Calculated properties

Zn5BeS6 (No. 156); DFT-r2SCAN; volume of the conventional unit cell: 225.0 Å³; number of formula units Z: 1; volume per atom: 18.75 Å³
PtNiGeSi (No. 31); DFT-r2SCAN; volume of the conventional unit cell (8 atoms): 114.4 Å³
Mo2GeSn (No. 156); DFT-PBE; volume of the conventional unit cell (4 atoms): 82.54 Å³
Au2S3O12 (No. 88); r2SCAN+rVV10; volume of the conventional unit cell (Z = 4): 1428 Å³
Mg2BO3F (R-3c); DFT-r2SCAN; volume of the conventional unit cell (hexagonal axes): 664.3 Å³; number of formula units Z: 6
Si3Sb4 (No. 176); DFT-PBE; volume of the conventional unit cell: 459.3 Å³; number of formula units Z: 2
PdIrLi2N (No. 123); DFT-r2SCAN; volume of the conventional unit cell (5 atoms): 60.10 Å³
GaInNSb (No. 160); DFT-PBEsol; volume of the conventional unit cell (hexagonal axes, 12 atoms): 256.8 Å³; volume per atom: 21.40 Å³
L12 Ag3Mg; TPSS; volume of the conventional unit cell: 69.72 Å³; number of formula units Z: 1; volume per atom: 17.43 Å³
TcMn2RbN4 (No. 121); PBE0; volume of the conventional unit cell (Z = 2): 232.3 Å³
B2 AuMg; DFT-PBEsol; volume of the conventional unit cell: 34.67 Å³; number of atoms in the cell: 2
Hf3Se4 (No. 12); DFT-r2SCAN; volume of the conventional unit cell (Z = 2): 307.2 Å³; volume per atom: 21.94 Å³
HfSiC2 (No. 186); DFT-PBEsol; volume of the conventional unit cell: 103.8 Å³; number of formula units Z: 2; volume per atom: 12.98 Å³
B19 VPt (Pmma); DFT-r2SCAN; volume of the conventional unit cell: 57.32 Å³; number of atoms in the cell: 4; volume per atom: 14.33 Å³
ScHfNbO6 (P-31c); DFT-r2SCAN; volume of the conventional unit cell: 217.1 Å³; number of atoms in the cell: 18; volume per atom: 12.06 Å³
rock-salt TaC (No. 225); SCAN; volume of the conventional unit cell: 87.87 Å³; number of atoms in the cell: 8
Ta2Si (No. 140); DFT-r2SCAN; volume of the conventional unit cell: 192.1 Å³; number of atoms in the cell: 12; volume per atom: 16.01 Å³
defect chalcopyrite Ga2HgSe4; PBEsol+D3(BJ); volume of the conventional unit cell (14 atoms): 337.4 Å³
PtSi2 (No. 225); SOGGA; volume of the conventional unit cell: 188.9 Å³; number of atoms in the cell: 12; volume per atom: 15.74 Å³
Pt3Sr2O8 (No. 166); SevenNet-0 (machine-learned potential); volume of the conventional unit cell (hexagonal axes): 572.4 Å³; number of formula units Z: 3
Cu5S4 (No. 121); DFT-r2SCAN; volume of the conventional unit cell (Z = 2): 294.3 Å³; volume per atom: 16.35 Å³
Sr2AuP (R-3m); r2SCAN+rVV10; volume of the conventional unit cell (hexagonal axes, Z = 3): 369.4 Å³
h-MgO (P63/mmc); PET-MAD-S 1.6 (machine-learned potential); volume of the conventional unit cell (Z = 2): 43.99 Å³; volume per atom: 11.00 Å³
AlB2-type WB2 (No. 191); optB88-vdW; volume of the conventional unit cell: 26.83 Å³; number of formula units Z: 1
CuKTe2 (No. 14); DFT-r2SCAN; volume of the conventional unit cell (16 atoms): 530.1 Å³
Mg2SrAs2O8 (No. 147); DFT-PBEsol; volume of the conventional unit cell (13 atoms): 204.2 Å³; volume per atom: 15.71 Å³
Mn2N (Pnnm); DFT-HSE06 (remark: doubtful: it relaxed to a cell whose proportions differ from the given one's by over 8%); volume of the conventional unit cell (6 atoms): 81.33 Å³
La3Cu (Imm2); DFT-PBEsol; volume of the conventional unit cell (8 atoms): 225.5 Å³
TiPb2O4 (No. 135); DFT-HSE06; volume of the conventional unit cell (Z = 4): 455.8 Å³
TaAu2 (I4/mmm); DFT-PBEsol; volume of the conventional unit cell (6 atoms): 101.8 Å³
WTaSi4 (No. 123); rev-vdW-DF2; volume of the conventional unit cell (Z = 1): 84.72 Å³; volume per atom: 14.12 Å³
PbTh (No. 141); r2SCAN+SOC; volume of the conventional unit cell: 245.6 Å³; number of atoms in the cell: 8